Co₂Ag₃ [R-3m] by GGA-PBE => unit-cell volume (hexagonal axes, 15 atoms) 228.4 Å³, volume per atom 15.22 Å³
BeTeO₄ [I-4] by HSE06 hybrid DFT => unit-cell volume 184.6 Å³, number of atoms in the cell 12, volume per atom 15.38 Å³
Ba₂MgB₆O₁₂ [R-3] by HSE06 hybrid DFT => unit-cell volume (hexagonal axes) 732.7 Å³, number of atoms in the cell 63
LiH2OCl [Pmma] by MACE-MPA-0+D3(BJ) (machine-learned potential) => unit-cell volume (Z = 2) 115.6 Å³, volume per atom 11.56 Å³
LiBF4 [I41/amd] by r²SCAN+rVV10 => unit-cell volume 222.2 Å³, number of formula units Z 4
hexagonal potassium hexafluoromanganate(IV) by GGA-PBE => unit-cell volume (18 atoms) 282.1 Å³
Cd₄Hg₂Se₂Te₃S [C2] by SevenNet-0+D3(BJ) (machine-learned potential) => unit-cell volume 748.6 Å³, number of formula units Z 2
Sc₅ZrSb₆ [C2/m] by r2SCAN meta-GGA => unit-cell volume 606.8 Å³, number of formula units Z 2
simple cubic bismuth by r2SCAN meta-GGA => unit-cell volume 34.47 Å³, number of atoms in the cell 1
TaSiC₂ [Pmn2₁] by r2SCAN meta-GGA => unit-cell volume (8 atoms) 97.16 Å³
LaOI [P4/nmm] by PBE+D3(BJ) => unit-cell volume (Z = 2) 154.3 Å³
Pt2RhAl [P4/mmm] by r²SCAN-L => unit-cell volume (4 atoms) 58.55 Å³
BeHF [I2₁2₁2₁] by SevenNet-l3i5 (machine-learned potential) => unit-cell volume 132.0 Å³, number of atoms in the cell 12
Cd2AlGaAs2S2 [Pm] by r2SCAN meta-GGA => unit-cell volume 191.1 Å³, number of formula units Z 1
ScTiSbO₆ [P-31c] by r²SCAN+rVV10 => unit-cell volume (18 atoms) 203.9 Å³
BaSrIrBiO₆ [P1] by r2SCAN meta-GGA => unit-cell volume (Z = 1) 148.3 Å³